DFT results

Task: estimate the r2SCAN result for ordered Ba0.375Sr0.25Ca0.375 (space group Immm, #71).
Answer: formation energy 0.01 eV per atom

Q: What does OFR2 give for LaNbVSi2C (space group P4/mmm, #123) (1 + 1 superlattice) (remark: doubtful: it includes the strain energy of another functional's geometry)?
A: The formation energy is -0.65 eV per atom.

Q: What does r2SCAN give for LaPt2Ga2 intermetallic (space group I4/mmm, #139)?
A: The formation energy is -0.99 eV per atom.

Task: estimate the r²SCAN+rVV10 result for ThMoSi2 (thorium molybdenum silicide) (space group Pnma, #62).
Answer: formation energy -0.61 eV per atom

Task: estimate the r²SCAN+U result for NiIn3O6 (nickel indium oxide) (space group P-1, #2).
Answer: formation energy -1.64 eV per atom

Q: What does r2SCAN give for Cu2AgSn4 intermetallic (space group R-3m, #166)?
A: The formation energy is 0.07 eV per atom.

Task: estimate the r2SCAN result for Sr2IrSiSe6 (space group P2_1, #4).
Answer: formation energy -1.20 eV per atom

Task: estimate the r2SCAN result for Zr2Co2Al intermetallic (space group Immm, #71).
Answer: formation energy -0.40 eV per atom

Q: What does r2SCAN give for diopside (CaMgSi2O6) (space group C2/c, #15)?
A: The formation energy is -3.19 eV per atom.
Experiment gives CaMgSi2O6 (C2/c) a formation enthalpy of -3200.6 kJ/mol (diopside, 298 K, assessed for consistency with phase equilibria).

Task: estimate the HSE06 result for VWAgPt intermetallic (space group Pmmm, #47).
Answer: formation energy 0.21 eV per atom

Q: What does r2SCAN give for ordered IrGe0.25Si0.75 (space group Pm, #6)?
A: The formation energy is -0.62 eV per atom.

Q: What does r2SCAN give for Ba6Sr2Ag intermetallic (space group P-6m2, #187)?
A: The formation energy is -0.03 eV per atom.

Task: estimate the r2SCAN result for LaCu9Zn3 intermetallic (space group C2/m, #12).
Answer: formation energy -0.10 eV per atom

Task: estimate the RPA@r²SCAN result for Rb2AuH5 (rubidium gold hydride) (space group I4mm, #107) (remark: doubtful: it includes the strain energy of another functional's geometry).
Answer: formation energy -0.12 eV per atom

Q: What does r²SCAN+rVV10 give for CsRb2AgS2 (cesium rubidium silver sulfide) (space group Pnnm, #58)?
A: The formation energy is -1.04 eV per atom.

Q: What does r2SCAN give for AuPd4Sb (gold palladium antimonide) (space group R-3m, #166)?
A: The formation energy is -0.10 eV per atom.

Q: What does r²SCAN+rVV10 give for C22H16AgN2O8S8 (space group P-1)?
A: The formation energy is -0.06 eV per atom.

Q: What does r2SCAN give for TaCo2Ni intermetallic (space group I-4m2, #119)?
A: The formation energy is -0.15 eV per atom.

Q: What does r2SCAN give for DyCrO4 (space group I41/amd)?
A: The formation energy is -2.86 eV per atom.

Task: estimate the r2SCAN result for Ba2P2TeO9 (space group P-1, #2).
Answer: formation energy -2.61 eV per atom

Q: What does r2SCAN give for NaLiAlF5 (sodium lithium aluminum fluoride) (space group C2/c, #15)?
A: The formation energy is -3.51 eV per atom.

Task: estimate the r²SCAN+rVV10 result for RuPS (space group P2_13, #198).
Answer: formation energy -0.48 eV per atom

Task: estimate the r²SCAN+U result for Sr2La2MgMnO8 (space group Pmm2, #25).
Answer: formation energy -3.17 eV per atom

Q: What does r²SCAN+D4 give for cubic Rb2TeBr6?
A: The formation energy is -1.18 eV per atom.

Task: estimate the r²SCAN+rVV10 result for Tl2Mg(CO3)2 (space group R-3m, #166).
Answer: formation energy -1.70 eV per atom

Q: What does LDA give for YLaRu2Sn2 intermetallic (space group P4mm, #99)?
A: The formation energy is -0.55 eV per atom.

Q: What does r2SCAN give for CaPdGa2Ge (calcium palladium gallium germanide) (space group Imm2, #44)?
A: The formation energy is -0.60 eV per atom.

Q: What does r²SCAN+rVV10 give for In3Al2PSb4 (space group Cm, #8) (remark: doubtful: it includes the strain energy of another functional's geometry)?
A: The formation energy is -0.25 eV per atom.

Q: What does MS-B86bl give for MnAu3 intermetallic (space group I4/mmm, #139) (remark: not the ground state; doubtful: it includes the strain energy of another functional's geometry)?
A: The formation energy is -0.22 eV per atom.

Task: estimate the r2SCAN result for ZrTa2Ge3 (zirconium tantalum germanide) (space group P2_1/c, #14).
Answer: formation energy -0.50 eV per atom

Task: estimate the HSE06 result for CaCoAuSi2 (calcium cobalt gold silicide) (space group I-4m2, #119) (remark: doubtful).
Answer: formation energy -0.50 eV per atom

Q: What does r2SCAN give for HfZrCu intermetallic (space group Cmcm, #63)?
A: The formation energy is -0.14 eV per atom.